Calculations on MgCuAgSiTe4 [I-4, No. 82] with HSE06+D3 yield a net magnetic moment of 0.00 μB per formula unit. Calculations on Cs4CNBr3 [R3m, No. 160] with r2SCAN yield a magnetic moment of 0.00 μB per formula unit. With r2SCAN+U, we obtain for Ni17O24 [P2/m] a total spin moment of 0.00 μB per formula unit. Calculations on Sn8Sr8K8HCl38F [P1, No. 1] with r2SCAN+rVV10 yield a magnetic moment of 0.00 μB/formula unit. Calculations on CrAl2BO6 [P21, No. 4] with r2SCAN+U yield a total magnetic moment of 0.00 μB/formula unit. Calculations on the Co-Fe compound CoFe [Pm-3m, No. 221] with WC yield a net magnetic moment of 4.40 μB per formula unit. Calculations on cesium sodium phosphide (Cs2NaP7) [Cc, No. 9] with r2SCAN+rVV10 yield a net magnetic moment of 0.00 μB per formula unit. With r2SCAN, we obtain for HfGeBr4Cl2 [Cm, No. 8] a total magnetic moment per formula unit of 0.00 μB. Calculations on the Fe-Co-Sn compound FeCoSn4 [I422, No. 97] with r2SCAN yield a total spin moment of 0.00 μB/formula unit. With r2SCAN, we obtain for the Y-Ag compound Y2Ag3 [I4/mmm, No. 139] a M_tot per f.u. of 0.00 μ_B. With PBEsol, we obtain for VFe [Imma] (remark: another spin order may be lower) a net moment per formula unit of 0.69 μB. With r2SCAN, we obtain for the Ba-Ca-Ga-Bi compound Ba4CaGa2Bi [I4/mcm, No. 140] a net moment per formula unit of 1.00 μB. With PBEsol, we obtain for MnIn2SnO6 [R3] (remark: other calculations of this phase find no net moment) a total magnetic moment of 4.92 μB per formula unit. With r2SCAN+rVV10, we obtain for NdAsS [Pnma] (remark: 4f moments left out) a net magnetic moment of 0.00 μB/formula unit. Calculations on sodium niobium fluoride (Na2NbF6) [P-31m, No. 162] with r2SCAN yield a net moment of 0.00 μB/formula unit. With r2SCAN, we obtain for Lu17Al6WO36 [P1] (remark: the magnetic order is undecided) a total spin moment of 3.0 μB per formula unit.